Formula & Symmetry & Functional & Remark & Result \\
\hline
digold trioxide & Fdd2, No. 43 & DFT (r2SCAN) & - & unit-cell volume (40 atoms) 531.3 Å³ \\
GdNiP & P6$_3$/mmc, No. 194 & PBE+U & - & volume of the unit cell (6 atoms) 104.6 Å³ \\
MoPt & Pmma & EAM (force field) & - & unit cell volume (Z = 2) 63.84 Å³; volume per atom 15.96 Å³ \\
MnMoN$_2$ & P6$_3$/mmc, No. 194 & SevenNet-0 (machine-learned potential) & not the ground state & unit cell volume 79.07 Å³; number of formula units Z 2 \\
Ca$_2$LuF$_7$ & P$\bar{1}$, No. 2 & DFT (r2SCAN) & - & cell volume V 247.2 Å³; number of atoms in the cell 20 \\
InGaTe2 & R3m & PBE+D3(BJ) & - & unit-cell volume (hexagonal axes) 385.0 Å³; number of atoms in the cell 12 \\
Th$_2$AgZn$_3$ & Pmm2, No. 25 & r2SCAN+rVV10 & - & cell volume (Z = 1) 129.1 Å³ \\
CuNiP & P4/nmm, No. 129 & vdW-DF3-opt1 & - & unit cell volume (Z = 2) 71.72 Å³ \\
oxygen & Cmcm, No. 63 & r2SCAN+D3(BJ) & doubtful & unit-cell volume 92.52 Å³; number of atoms in the cell 8 \\
HfTiSiGe & Pm, No. 6 & DFT (PBEsol) & - & unit cell volume 129.6 Å³; number of atoms in the cell 8 \\
Na$_4$Cu$_3$NiF$_{12}$ & Im$\bar{3}$m, No. 229 & PBE+U & - & unit cell volume (Z = 2) 512.4 Å³ \\
BaBeBr$_4$ & Pnna, No. 52 & r2SCAN+rVV10 & - & volume of the unit cell 726.5 Å³; number of formula units Z 4 \\
lead zirconium oxide & Imma, No. 74 & DFT (PBEsol) & - & cell volume V 279.3 Å³; number of atoms in the cell 20 \\
Cu$_2$Ge$_2$PBi$_3$ & C2, No. 5 & DFT (r2SCAN) & - & unit cell volume (Z = 2) 417.6 Å³; volume per atom 26.10 Å³ \\
cadmium(II) oxide & Fm$\bar{3}$m, No. 225 & DFT-LDA & - & volume of the unit cell 101.7 Å³; number of formula units Z 4 \\
AlIn$_3$As$_4$ & P$\bar{4}$3m, No. 215 & DFT (PBEsol) & - & conventional cell volume 214.0 Å³; number of formula units Z 1 \\
corundum-type Ti2O3 & R-3c & PW91 & - & conventional cell volume (hexagonal axes) 315.3 Å³; number of atoms in the cell 30; volume per atom 10.51 Å³ \\
Ag$_3$Cu$_5$ & Cmmm, No. 65 & GAM & - & unit cell volume (16 atoms) 242.5 Å³ \\
LiGaO2 & Pna21 & vdW-DF-cx & - & cell volume (Z = 4) 175.0 Å³ \\
stannite-type CZGS & - & PET-MAD-S 1.6 (machine-learned potential) & - & unit cell volume (16 atoms) 296.9 Å³; volume per atom 18.56 Å³ \\
9R metallic lithium & - & PET-OMat-S (machine-learned potential) & - & unit cell volume (hexagonal axes, 9 atoms) 180.3 Å³ \\
Sr$_2$Ir$_5$Ge$_4$ & Fmmm, No. 69 & DFT (r2SCAN) & - & conventional cell volume 838.2 Å³; number of formula units Z 4 \\
Sb4Se3SI4 & Pm & PBE+D3(BJ) & - & volume of the conventional unit cell 363.1 Å³; number of formula units Z 1 \\
PtRu$_3$ & Pm$\bar{3}$m, No. 221 & mBEEF & - & cell volume V (4 atoms) 54.17 Å³ \\
tungstenite (tungsten disulphide) & P6$_3$/mmc, No. 194 & rev-vdW-DF2 & - & cell volume V 108.0 Å³; number of atoms in the cell 6 \\
titanium nitride fluoride & P4/nmm, No. 129 & r2SCAN+rVV10 & - & unit cell volume 68.34 Å³; number of atoms in the cell 6 \\
calcium tin oxide & P4/mbm, No. 127 & DFT (r2SCAN) & - & cell volume V 126.2 Å³; number of formula units Z 2 \\
Li$_2$HgBr$_4$ & I$\bar{4}$2m, No. 121 & PET-OMAD-S+D3(BJ) (machine-learned potential) & - & volume of the unit cell 364.7 Å³; number of formula units Z 2; volume per atom 26.05 Å³ \\
strontium tin oxide & Imma, No. 74 & DFT (PBE) & - & cell volume (20 atoms) 275.9 Å³ \\
tin(IV) sulfide & R$\bar{3}$m, No. 166 & HSE06+D3 & - & volume of the unit cell (hexagonal axes) 587.8 Å³; number of formula units Z 9; volume per atom 21.77 Å³ \\
WRuRhPt & Pmmm, No. 47 & r2SCAN+SOC & - & cell volume 57.59 Å³; number of atoms in the cell 4 \\
Hf$_4$NiAl & I422, No. 97 & mBEEF & - & conventional cell volume (Z = 2) 219.4 Å³ \\